Calculated properties

PBEsol gives Si2CGe (space group C2/m) a volume of the unit cell of 252.8 Å³ and a number of formula units Z of 4.
r2SCAN+rVV10 predicts that tetragonal VHgLiO4 (space group P-421m) has a unit cell volume of 189.3 Å³ and a number of atoms in the cell of 14.
PBE predicts that cubic Bi4Ni3Pr3 (space group I-43d) has a cell volume V of 973.2 Å³ and a number of formula units Z of 4.
HSE06 predicts that trigonal Bi2RbF7 (space group P-3m1) has a cell volume V (10 atoms) of 157.2 Å³.
AM05 predicts that cubic VMo2Ti (space group F-43m) has a unit cell volume (16 atoms) of 235.1 Å³.
r2SCAN gives orthorhombic Sr2Si5N8 (space group Pmn21) a cell volume of 363.6 Å³, a number of atoms in the cell of 30 and a volume per atom of 12.12 Å³.
r2SCAN gives orthorhombic CuAg2AsS4 (space group Pmn21) a unit-cell volume (16 atoms) of 334.4 Å³.
PET-OMAD-S (machine-learned potential) predicts that B4 MgS has a unit cell volume (4 atoms) of 90.14 Å³ and a volume per atom of 22.54 Å³.